Computed values

mBEEF run on Sc2Ge2Se5 (Cm, No. 8), neutral V_Se center (site 1 of 5), supercell of 36 atoms (remark: doubtful) finished: theoretical largest gap near E_F = 0.359 eV
DFT-HSE06 run on Ba3Rh2BiO9 (P-3m1, No. 164), neutral C_i center, supercell of 30 atoms (remark: doubtful) finished: theoretical largest gap near E_F = 1.028 eV, net spin magnetization integrated over the cell = 0.500 Bohr magnetons, largest single-site spin moment (m_max) = 0.164 Bohr magnetons
DFT-HSE06 run on Cd2SeTe (P3m1, No. 156), Mg_Cd center (next to 1 Se and 3 Te), 1 out of 16 finished: theoretical largest gap near E_F = 1.123 eV, theoretical electronic gap between occupied and empty levels = 1.123 eV
DFT-HSE06 run on RbKAuSb (Ama2), neutral H interstitial, 32-atom cell finished: theoretical largest gap near E_F = 0.801 eV, theoretical electronic gap between occupied and empty levels = 0.427 eV, net spin magnetization integrated over the cell = 1 Bohr magnetons, largest single-site spin moment (m_max) = 0.153 Bohr magnetons
DFT-HSE06 run on InGa4Al2P7 (R3m, No. 160) finished: theoretical largest gap near E_F = 1.929 eV, theoretical electronic gap between occupied and empty levels = 1.929 eV
HSE06+D3(BJ) run on V3O7 (Pmmn) finished: theoretical largest gap near E_F = 1.421 eV, theoretical electronic gap between occupied and empty levels = 1.385 eV, largest single-site spin moment (m_max) = 0.745 Bohr magnetons
DFT-HSE06 run on Sr2OTe (Cmcm), Sb substituting for Te, 1 in 8 finished: theoretical largest gap near E_F = 0.914 eV, theoretical electronic gap between occupied and empty levels = 0.878 eV, net spin magnetization integrated over the cell = 1 Bohr magnetons, largest single-site spin moment (m_max) = 0.547 Bohr magnetons
DFT-r2SCAN run on Ag3PSe4 (Pmn21, No. 31), Si_Se center (site 1 of 3), 6.25% Si substitution finished: theoretical largest gap near E_F = 0.486 eV, theoretical electronic gap between occupied and empty levels = 0.486 eV
DFT-r2SCAN run on Pb2CdSe2Te (P-3m1, No. 164), neutral H_i center, supercell of 24 atoms finished: theoretical largest gap near E_F = 0.377 eV, theoretical electronic gap between occupied and empty levels = 0.000 eV
DFT-HSE06 run on Ba2TiSe4 (P21/m, No. 11), neutral V_Se center (site 2 of 3), supercell of 28 atoms finished: theoretical largest gap near E_F = 1.200 eV, theoretical electronic gap between occupied and empty levels = 1.122 eV, net spin magnetization integrated over the cell = 2 Bohr magnetons, largest single-site spin moment (m_max) = 1.247 Bohr magnetons
DFT-r2SCAN run on WAlO4 (C2/m, No. 12) (remark: doubtful: the cell isn't fully relaxed) finished: theoretical largest gap near E_F = 1.403 eV, theoretical electronic gap between occupied and empty levels = 1.403 eV
sX-LDA run on α-Cs2CdI4, In_Cd center, 1 out of 4 finished: theoretical largest gap near E_F = 1.584 eV, theoretical electronic gap between occupied and empty levels = 0.693 eV, net spin magnetization integrated over the cell = 1 Bohr magnetons, largest single-site spin moment (m_max) = 0.347 Bohr magnetons
DFT (LDA) run on Bi2Si3O9 (P63/m, No. 176), Ti_Bi center, 1 out of 4 (remark: doubtful) finished: theoretical largest gap near E_F = 2.873 eV
DFT-HSE06 run on Mg2SiO4 (Cmc21, No. 36), Sc_Mg center (4-fold site), 1 out of 12 finished: theoretical largest gap near E_F = 5.663 eV, theoretical electronic gap between occupied and empty levels = 0.785 eV, net spin magnetization integrated over the cell = 1 Bohr magnetons, largest single-site spin moment (m_max) = 0.608 Bohr magnetons [measured: undoped Mg2SiO4 (forsterite, Pnma): optical gap 7.5 eV (single crystal, onset of absorption, possibly excitonic, band gap may be higher, optical transmission)]
HISS+SOC run on MgZn4Te5 (I-4m2, No. 119) finished: theoretical largest gap near E_F = 2.402 eV, theoretical electronic gap between occupied and empty levels = 2.402 eV